Calculated properties

According to r2SCAN, monoclinic Mg2Ir2Zn3 [C2/m] has a resistivity–mean free path product along the worst axis of 24.7 ×10⁻¹⁶ Ω m².
At the r2SCAN level, orthorhombic Mg3Ga2 [Immm] shows a bare plasma frequency ω_pl of 7.14 eV, a r.m.s. Fermi speed of 11.6 ×10⁵ m/s, a ρ·λ of 11.8 ×10⁻¹⁶ Ω m², a lowest free-carrier plasma energy of 5.79 eV, a highest plasma frequency ω_p in any direction of 9.07 eV and a ρ × λ (best axis) of 8.00 ×10⁻¹⁶ Ω m².
At the LC-ωPBE level, triclinic MgCdHg2Se4 [P-1] ((010) plane strained biaxially by +1.2%) shows a theoretical band-gap energy of 6.65 eV.
At the r2SCAN level, Cu5O7 [C2/c] (remark: the magnetic order is undecided) shows a maximum local moment m_max of 0.22 Bohr magnetons, a spontaneous magnetization of 0.07 T, an absolute spin polarisation at the Fermi level of 50 % and an energy change from FM to the most stable non-FM ordering of -1.1 meV per magnetic atom.
At the HSE06 level, the (11-20) surface of MgYbGa4 [P-6m2] (8.7 Å film) shows an average DOS within approximately ±0.2 eV of the Fermi level of 0.344 states/eV per atom.
At the r²SCAN+rVV10 level, tetragonal Cd4Te2SeS [I-42m] shows a Cd–S nearest-neighbor distance of 2.57 Å, a Cd–Se nearest-neighbor distance of 2.68 Å and a Cd–Te nearest-neighbor distance of 2.79 Å.
According to HSE06, triclinic C18H13N3O3 [P-1] has a theoretical band-gap energy of 1.83 eV.
At the HSE06 + SOC level, hole carriers in matsubaraite (Sr4Ti5Si4O22) [C2/m] (remark: The holes are so heavy that they may hop rather than move in bands, which the calculation assumes) shows a Seebeck coefficient S at T = 600 K and doping concentration 1e+18 cm⁻³ of 726 μV/K, a Seebeck coefficient S at T = 600 K and doping concentration 1e+19 cm⁻³ of 527 μV/K, a Seebeck coefficient S at T = 600 K and doping concentration 1e+20 cm⁻³ of 328 μV/K and a Seebeck coefficient S at T = 600 K and doping concentration 1e+21 cm⁻³ of 127 μV/K.